Computed values

According to r2SCAN meta-GGA, Al₃Hf₂Zr₂ [P6/mmm] has a mass per unit volume of 7.61 g cm⁻³, an energy relative to competing phases of -11 meV/atom, a cohesive energy Ec of 5.47 eV atom⁻¹ and an electronic density of states at the Fermi level N(EF) of 0.37 per eV per atom.

At the r2SCAN meta-GGA level, AgGa₂Pd [P2₁] shows a mass per unit volume of 9.31 g cm⁻³, an energy relative to competing phases of 64 meV/atom, a cohesive energy Ec of 3.44 eV atom⁻¹ and an electronic density of states at the Fermi level N(EF) of 0.32 per eV per atom.

According to r2SCAN meta-GGA, HgLaN₆Y₅ [P4/nmm] has a mass per unit volume of 6.73 g cm⁻³, an energy relative to competing phases of 28 meV/atom, a cohesive energy Ec of 5.85 eV atom⁻¹ and an electronic density of states at the Fermi level N(EF) of 0.09 per eV per atom.

According to r2SCAN+rVV10, non-crystalline Ge-Se-Te-As (24 at.% Se, 24 at.% Te and 8 at.% As, balance Ge) (remark: a learned potential made the glass) has a mass density ρm of 5.068 g cm⁻³, an elastic modulus (E) of 29.1 GPa, a mean coordination of 2.96, a bond length averaged over all bonds of 2.559 angstrom and a formation energy E_f of -0.0237 eV atom⁻¹.

According to HSE06 hybrid DFT, Hf₃O₈Sn [P-43m] has a mass per unit volume of 9.819 g cm⁻³, an average nearest-neighbor distance of 2.054 angstrom, an a-axis lattice constant of 5.095 angstrom and a ⟨dNN⟩ (Hf site, 8-fold coordination) of 2.208 angstrom.

At the r2SCAN+rVV10 level, amorphous Si54Ge27Al19 oxide (remark: a learned potential made the glass; the cells have voids) shows a dens. of 2.70 g cm⁻³.

At the r2SCAN meta-GGA level, Al₄SrY [I-4m2] shows a mass per unit volume of 3.167 g cm⁻³, an average nearest-neighbor distance of 2.802 angstrom, an a-axis lattice constant of 4.370 angstrom, a cell length c of 15.62 angstrom and a ⟨dNN⟩ (Al site, 3-fold coordination) of 2.564 angstrom.

According to r2SCAN meta-GGA, Ni₂Pt₃Ta₄ [Immm] has a mass per unit volume of 17.39 g cm⁻³, an energy relative to competing phases of 63 meV/atom, a cohesive energy Ec of 6.97 eV atom⁻¹ and an electronic density of states at the Fermi level N(EF) of 0.60 per eV per atom.

According to r2SCAN+rVV10, non-crystalline lanthanum tantalum barium oxide (La₀.₅₇Ta₀.₃₇Ba₀.₀₆O₁.₈₄) (remark: a learned potential made the glass) has a mass density ρm of 7.044 g cm⁻³, an elastic modulus (E) of 81.662 GPa, an average cation coordination number of 6.714, a bond length averaged over all bonds of 2.354 angstrom and a formation energy E_f of -3.508 eV atom⁻¹.

At the r2SCAN+rVV10 level, non-crystalline Sb-Te (49 at.% Te, balance Sb) (remark: a learned potential made the glass) shows a mass density ρm of 5.916 g cm⁻³, an elastic modulus (E) of 24.228 GPa, a mean coordination of 2.753, a bond length averaged over all bonds of 2.905 angstrom and a formation energy E_f of 0.026 eV atom⁻¹.

At the r2SCAN+U level, Ni₄O₆Zn [Cmcm] shows a mass per unit volume of 6.45 g cm⁻³.

At the r2SCAN+rVV10 level, AsSbSe₄ [C2] shows a mass per unit volume of 5.28 g cm⁻³, an energy relative to competing phases of 12 meV/atom and a cohesive energy Ec of 2.94 eV atom⁻¹.